Calculated properties

| compound | space group | method | result |
|---|---|---|---|
| B1 sodium iodide | - | RPBE | volume of the conventional unit cell (Z = 4) 301.3 Å³ |
| Rh3Pt | I4/mmm | r²SCAN | volume of the conventional unit cell (Z = 2) 112.8 Å³; volume per atom 14.10 Å³ |